Computed values

Compound  Space group  Case  Functional  Remark  Defect formation energy [eV]
BaPtIrGe<sub>2</sub> (barium platinum iridium germanide)  I-4m2, no. 119  Ir<sub>i</sub>[0], vs. pure elements, 25 atoms/cell  HSE06  doubtful: it includes the strain energy of another functional's geometry  1.6
intermetallic Ir<sub>2</sub>Zn<sub>11</sub>  I-43m, no. 217  V<sub>Ir</sub>[0], Ir-rich regime  r²SCAN  -  1.6
Ba<sub>3</sub>YFe<sub>2</sub>O<sub>9</sub> (barium yttrium iron oxide)  P-3m1, no. 164  V<sub>Ba</sub>[0] (site 2 of 2), vs. pure elements, 30 atoms/cell  vdW-DF-cx  doubtful: it includes the strain energy of another functional's geometry  8.6
intermetallic Ir<sub>5</sub>Sn<sub>7</sub>  I4mm, no. 107  V<sub>Ir</sub>[0], 8d site (0.24, 0, 0.32), Ir-rich conditions  r²SCAN  -  1.2
Sc3As2Te  P63/mmc  neutral As vacancy, 48-atom cell, from the pure elements  TM  doubtful: it includes the strain energy of another functional's geometry  4.0
4H-SiC  -  Ag<sub>i</sub>[0], vs. pure elements, 72 atoms/cell  LDA  doubtful: it includes the strain energy of another functional's geometry  9.8
Ga6AlPAs6  R3m  neutral Cu interstitial, 42-atom cell, from the pure elements  PBEsol  -  1.8
ordered Sb<sub>2</sub>Se<sub>0.75</sub>S<sub>2.25</sub>  P-1, no. 2  V<sub>Se</sub>[0], Se-rich chemical potentials, position 2i, (x, y, z) = (0.02, 0.2, 0.78)  r2SCAN+rVV10  -  1.6
LaYMn<sub>4</sub>Si<sub>4</sub> (lanthanum yttrium manganese silicide)  P4/mmm, no. 123  Si<sub>Mn</sub>[0], vs. pure elements, 30 atoms/cell  r2SCAN+rVV10  doubtful: it includes the strain energy of another functional's geometry  0.6
ordered In<sub>0.75</sub>Ga<sub>0.25</sub>Te  Pmmm, no. 47  V<sub>Te</sub>[0] (site 3 of 3), vs. pure elements, 32 atoms/cell  PBEsol  -  1.5
Cd2SeTe  Pm  neutral Te vacancy (site 1 of 3), 24-atom cell, from the pure elements  HSE06  doubtful: it includes the strain energy of another functional's geometry  2.8
Sr2Cu3NiAs4  P-4m2  neutral As vacancy (site 2 of 3), 30-atom cell, from the pure elements  BEEF-vdW  doubtful: it includes the strain energy of another functional's geometry  0.3
Al<sub>5</sub>In<sub>2</sub>As<sub>6</sub>Sb  Cm, no. 8  As<sub>In</sub>[0] (next to 1 As and 3 Sb), vs. pure elements, 42 atoms/cell  MACE-MPA-0 (machine-learned potential)  -  0.5
Al<sub>2</sub>GaP<sub>2</sub>As  Cm, no. 8  V<sub>P</sub>[0] (next to 3 Al and 1 Ga), vs. pure elements, 36 atoms/cell  MACE-MPA-0 (machine-learned potential)  -  3.4
AgCd2AlSe4  I-42m  neutral Ag vacancy, Ag-rich  r2SCAN+rVV10  -  1.0
WC-type RuB  -  V<sub>Ru</sub>[0], Ru-rich regime  r²SCAN  -  3.9
Rb5CoTeO2  P4/mmm  neutral Rb vacancy (10-fold site), 36-atom cell, from the pure elements  LDA  doubtful: it includes the strain energy of another functional's geometry  1.2
ordered In<sub>0.5</sub>Ga<sub>0.5</sub>F<sub>3</sub>  R-3, no. 148  V<sub>In</sub>[0], In-rich regime  r²SCAN  -  14.8
intermetallic Rh<sub>4</sub>CuZnGa<sub>2</sub>  P4/mmm, no. 123  Rh<sub>Zn</sub>[0], vs. pure elements, 32 atoms/cell  PET-OMat-S (machine-learned potential)  -  1.8
PdCaSeO<sub>6</sub>  P312, no. 149  H<sub>i</sub>[0], vs. pure elements, 27 atoms/cell  PBEsol  -  -0.1
intermetallic NiAgCu<sub>6</sub>  Pm, no. 6  B<sub>i</sub>[0], vs. pure elements, 32 atoms/cell  HSE06  doubtful: it includes the strain energy of another functional's geometry  0.9
cubic perovskite TaSrO<sub>3</sub>  Pm-3m, no. 221  V<sub>O</sub>[0], O-rich regime  r²SCAN  -  5.9
chalcopyrite ZnSnAs2  I-42d  neutral As vacancy, As-rich  r2SCAN+rVV10  -  2.0
CdCaPH  P6<sub>3</sub>mc, no. 186  V<sub>P</sub>[0], vs. pure elements, 32 atoms/cell  r2SCAN+D3(BJ)-ATM  doubtful  2.9